Ca2LaUO6 in Pc; r2SCAN+U shifted to the HSE06 gap; direct-transition absorption onset at α = 1 × 10⁴ cm⁻¹: 4.22 eV; calculated offset of the absorption onset above the band gap: 0.23 eV; direct-transition absorption onset at α = 10 × 10⁴ cm⁻¹: 5.87 eV; coefficient of direct absorption for 589 nm light: 0.00 per μm; limiting efficiency of a 0.5-micrometre-thick solar cell based on the direct absorption spectrum: 0.0 %
monoclinic FrSrAsO4 in P2_1/m, #11; r2SCAN shifted to the HSE06 gap; direct-transition absorption onset at α = 1 × 10⁴ cm⁻¹: 5.90 eV; calculated offset of the absorption onset above the band gap: 0.45 eV; direct-transition absorption onset at α = 10 × 10⁴ cm⁻¹: 6.67 eV; coefficient of direct absorption for 589 nm light: 0.00 per μm; limiting efficiency of a 0.5-micrometre-thick solar cell based on the direct absorption spectrum: 0.0 %
monoclinic NiB12H12 in C2/c, #15; r2SCAN+rVV10 shifted to the HSE06 gap; direct-transition absorption onset at α = 1 × 10⁴ cm⁻¹: 3.70 eV; calculated offset of the absorption onset above the band gap: 0.16 eV; direct-transition absorption onset at α = 10 × 10⁴ cm⁻¹: 4.31 eV; coefficient of direct absorption for 589 nm light: 0.00 per μm; limiting efficiency of a 0.5-micrometre-thick solar cell based on the direct absorption spectrum: 0.4 %
rhombohedral Bi3Mg2Sb3O14 in R-3m, #166; r2SCAN shifted to the HSE06 gap; direct-transition absorption onset at α = 1 × 10⁴ cm⁻¹: 4.62 eV; calculated offset of the absorption onset above the band gap: 0.58 eV; direct-transition absorption onset at α = 10 × 10⁴ cm⁻¹: 4.82 eV; coefficient of direct absorption for 589 nm light: 0.00 per μm; limiting efficiency of a 0.5-micrometre-thick solar cell based on the direct absorption spectrum: 0.0 %
monoclinic C8H7BrO2 in P2_1, #4; r2SCAN+rVV10 shifted to the HSE06 gap; direct-transition absorption onset at α = 1 × 10⁴ cm⁻¹: 4.05 eV; calculated offset of the absorption onset above the band gap: 0.29 eV; direct-transition absorption onset at α = 10 × 10⁴ cm⁻¹: 4.06 eV; coefficient of direct absorption for 589 nm light: 0.00 per μm; limiting efficiency of a 0.5-micrometre-thick solar cell based on the direct absorption spectrum: 0.0 %
PdC6N2H18Cl2 in C2/m; r2SCAN+rVV10 shifted to the HSE06 gap; direct-transition absorption onset at α = 1 × 10⁴ cm⁻¹: 4.30 eV; calculated offset of the absorption onset above the band gap: 0.34 eV; direct-transition absorption onset at α = 10 × 10⁴ cm⁻¹: 5.61 eV; coefficient of direct absorption for 589 nm light: 0.00 per μm; limiting efficiency of a 0.5-micrometre-thick solar cell based on the direct absorption spectrum: 0.0 %
Na2TeBr6 in R-3; r2SCAN shifted to the HSE06 gap+SOC; direct-transition absorption onset at α = 1 × 10⁴ cm⁻¹: 3.07 eV; calculated offset of the absorption onset above the band gap: 0.13 eV; direct-transition absorption onset at α = 10 × 10⁴ cm⁻¹: 3.07 eV; coefficient of direct absorption for 589 nm light: 0.00 per μm; limiting efficiency of a 0.5-micrometre-thick solar cell based on the direct absorption spectrum: 3.6 %
monoclinic TlCr(SO4)2 in C2/m, #12; r2SCAN+U shifted to the HSE06 gap; direct-transition absorption onset at α = 1 × 10⁴ cm⁻¹: 5.07 eV; calculated offset of the absorption onset above the band gap: 0.18 eV; direct-transition absorption onset at α = 10 × 10⁴ cm⁻¹: 5.67 eV; coefficient of direct absorption for 589 nm light: 0.00 per μm; limiting efficiency of a 0.5-micrometre-thick solar cell based on the direct absorption spectrum: 0.0 %